Computed values

formula	space group	case	functional	remark	tensile surface stress τ averaged over in-plane directions [N/m]
Ag2S(010) surface	Cmcm	top layer S, then Ag	r2SCAN	-	0.5
Zr4NbC5(110) surface	I4/mmm	top layer Zr4NbC5, then Zr4NbC5	r2SCAN	-	2.7
Ba4Si23	Pm-3n	(110) surface, ending in half a plane of BaSi over Si	r2SCAN	-	1.7
monoclinic TbO(OH)	-	(10-1) surface plane, top layer H, then O	r2SCAN	4f levels left out	1.3
Y7Au2Te2(010) surface	Imm2	top layer a half layer of YTe2, then Y	r2SCAN	-	0.7
V2O5(311) surface	C2/m	top layer O, then V and O	r2SCAN	-	0.3
Y6OsI10(11-3) surface	P-1	top layer 4 I (out of Y4OsI10), then Y, Y4OsI6 (out of Y4OsI10) and Y	r²SCAN+rVV10	-	0.0
Mn5Si3-type Y5Si3(10-11) surface	-	top layer a half layer of Y, then Si, Y, YSi, Y, Si and 2 Y	r2SCAN	-	0.9
HfNb2C2	Immm	(103) surface, ending in Nb over HfC2	r2SCAN	-	3.1
orthorhombic IrSi(001) surface	-	top layer Si, then Ir	r2SCAN	-	-2.2
In3BiTe(001) surface	P21/m	top layer In, then Te	r²SCAN+rVV10	-	-0.2
cubic GeTe	Fm-3m	(111) surface, ending in half a plane of Ge over Te	r²SCAN+rVV10	-	0.1
Sc4GeAs2Se	P2/m	(001) surface, ending in half a plane of AsSe over 2 Sc	r2SCAN	-	-0.6
Y4CON2	I4/mmm	(100) surface, ending in Y4CON2 over Y4CON2	r2SCAN	-	2.5
Mg4VN4(221) surface	P-1	top layer N, then MgVN	r2SCAN	-	2.1
NaBr·2H2O	P21/c	(010) surface, ending in H over O	r²SCAN+rVV10	-	0.0